DFT results

r2SCAN+rVV10 predicts that C12H20 [P-1] has a ⟨V_Bader⟩(C) of 8.4 Å3 and a ⟨V_Bader⟩(H) of 6.4 Å3.
r²SCAN predicts that Mn₄Co₈Ge₃Si [No. 166] has a ⟨V_Bader⟩(Mn) of 9.8 Å3, a ⟨V_Bader⟩(Co) of 11.4 Å3, a ⟨V_Bader⟩(Ge) of 13.1 Å3 and a ⟨V_Bader⟩(Si) of 11.9 Å3.
r²SCAN predicts that Y₂PtAu₃ [No. 25] has a ⟨V_Bader⟩(Y) of 15.2 Å3, a ⟨V_Bader⟩(Pt) of 24.6 Å3 and a ⟨V_Bader⟩(Au) of 24.6 Å3.
r²SCAN predicts that LaGaAl₂ [No. 38] has a ⟨V_Bader⟩(La) of 24.0 Å3, a ⟨V_Bader⟩(Ga) of 24.1 Å3 and a ⟨V_Bader⟩(Al) of 20.2 Å3.
r²SCAN predicts that Nb₂VAuN [No. 123] has a ⟨V_Bader⟩(Nb) of 13.8 Å3, a ⟨V_Bader⟩(V) of 11.0 Å3, a ⟨V_Bader⟩(Au) of 24.0 Å3 and a ⟨V_Bader⟩(N) of 9.8 Å3.
r2SCAN+U gives CaMn₂ZrO₆ [No. 146] a ⟨V_Bader⟩(Ca) of 11.6 Å3, a ⟨V_Bader⟩(Mn) of 8.1 Å3, a ⟨V_Bader⟩(Zr) of 10.6 Å3 and a ⟨V_Bader⟩(O) of 13.0 Å3.
r²SCAN predicts that NbSn2 [Fddd] has a ⟨V_Bader⟩(Nb) of 16.9 Å3 and a ⟨V_Bader⟩(Sn) of 25.4 Å3.
r2SCAN+rVV10 predicts that Cs4NpS4 [I-42m] has a ⟨V_Bader⟩(Cs) of 40.1 Å3, a ⟨V_Bader⟩(Np) of 21.6 Å3 and a ⟨V_Bader⟩(S) of 41.9 Å3.